| Crystal | Space group | System | Functional | Remark | Result |
|---|---|---|---|---|---|
| ZrSe2 | P21/m, no. 11 | at T = 600 K | r2SCAN | - | median free path (heat carriers) 15 nm; median speed (heat carriers) 2.3 km/s; median lifetime (heat carriers) 6.1 ps |
| NbNiZn | Pmma | - | r2SCAN | - | plasma frequency 4.17 eV; rms Fermi velocity 4.61 ×10⁵ m/s; resistivity times mean free path 14.2 ×10⁻¹⁶ Ω m²; lowest plasma frequency 1.81 eV; highest plasma frequency 6.20 eV; resistivity times mean free path along best axis 7.02 ×10⁻¹⁶ Ω m² |
| Sn2GeAs2 | R-3m | - | r2SCAN | - | spin polarisation of the current, negative for the minority spin 0.00 %; lowest plasma frequency of any direction 4.92 eV; highest plasma frequency of any direction 5.93 eV; resistivity times mean free path 18.3 10⁻¹⁶ Ω m²; resistivity times mean free path, along the best axis 15.0 10⁻¹⁶ Ω m²; resistivity times mean free path, along the worst axis 20.6 10⁻¹⁶ Ω m² |
| KTl2PrI6 | R3, no. 146 | - | r2SCAN+rVV10 | - | hole mass (in the ab plane) 1.1 m_e; hole mass (along c) 2.2 m_e |
| LiLa4CoO8 | Cmmm, no. 65 | - | r2SCAN+U shifted to the HSE06 gap | - | refractive index at long wavelengths 2.15; electronic permittivity 4.61; refractive index at 589 nm 2.20; birefringence at long wavelengths 0.025; birefringence at 589 nm 0.041; Abbe number 27 |
| Y4MgZn | P4/mmm, no. 123 | - | r2SCAN | - | states at the Fermi level per eV per atom of its element (Y 4d) 0.95; states at the Fermi level per eV per atom of its element (Zn 3d) 0.012 |
| cubic SrMg (110) on top of orthorhombic Rh2S3 (100) | - | - | r2SCAN+rVV10 | - | shortest distance across 2.37 Å; interface dipole -2.00 eV |
| Sc6IrAg5 | Immm, no. 71 | - | r2SCAN | - | absorption of a small sphere in water (400 to 700 nm) 25 μm²/μm³; absorption of a small sphere in water (700 to 1350 nm) 9.2 μm²/μm³ |
| Cu4Zn | I4/m | - | r2SCAN | - | shear modulus 51 GPa; Young's modulus 137 GPa |
| Pr2Tb3Ga4 | P21/c, no. 14 | - | r2SCAN+rVV10 | - | formation energy -0.68 eV per atom |
| Zr4SiC2 | Cmcm, no. 63 | - | r2SCAN | - | field gradient Vzz (Si) 0.69 ×10²¹ V/m²; field gradient's asymmetry (Si) 0.82; field gradient Vzz (C) -0.58 ×10²¹ V/m²; field gradient's asymmetry (C) 0.26 |
| MgMn6Sn4Si2 | P6/mmm | - | r2SCAN | - | formation energy -0.12 eV per atom |
| Pm-3m VTc(110) on Aea2 Si2CN4(100) | - | - | r2SCAN+rVV10 | - | shortest distance across 2.05 Å; interface dipole -0.10 eV |
| RbGdMo2O8 | Pbcn | (010) surface | r2SCAN | - | surface energy 0.23 J/m² |
| K2AgSbO4 | I-4, no. 82 | - | PBEsol | - | lowest optical phonon at the zone centre (negative if imaginary) -44.43 cm⁻¹ |
| diamond cubic Si | Fd-3m | Al on Si's site next to Bi on Si's site | HSE06 | shallow levels aren't counted | only stable charge 0 e |